Computed values

When AgY2Si3 (Imm2) is calculated with r²SCAN, the bulk modulus K is 100 GPa.

We ran r²SCAN on ZnRh2Si (P4/mmm) and found that its bulk modulus K is 209 GPa.

When Co5Ti3 (Im-3m) is calculated with r²SCAN, the bulk modulus K is 164 GPa.

When Sc4TeSe2 (Cmcm) is calculated with r²SCAN+rVV10, the bulk modulus K is 82 GPa.

We ran r²SCAN on Ta5Ge3 (I4/mcm) and found that its bulk modulus K is 210 GPa.

We ran r²SCAN on Be9CuMn4LuAs10 (Cm) and found that its bulk modulus K is 86 GPa.

When half-Heusler CoTiAs is calculated with PET-OMat-S+D3(BJ) (machine-learned potential), the bulk modulus K is 174 GPa.

We ran r²SCAN+rVV10 on CBrF3 (P2_1/c) and found that its bulk modulus K is 9 GPa.

We ran r²SCAN on Y2PtZn16 (R3m) and found that its bulk modulus K is 100 GPa.

When ordered AlSb0.25As0.75 (P6_3mc) is calculated with r²SCAN+rVV10, the bulk modulus K is 71 GPa.

When HgScY (P2_1/m) is calculated with r²SCAN, the bulk modulus K is 70 GPa.

We ran r²SCAN on Fe2La2Si2C (C2/m) and found that its bulk modulus K is 80 GPa.

When La3Ni8Ag (R3m) is calculated with r²SCAN, the bulk modulus K is 116 GPa.

We ran r²SCAN+rVV10 on Nb2KCl11 (P-1) and found that its bulk modulus K is 13 GPa.

When CdAuYb (Pnma) is calculated with r²SCAN, the bulk modulus K is 70 GPa.

We ran r²SCAN on Rh3MnMg2 (Cmmm) and found that its bulk modulus K is 141 GPa.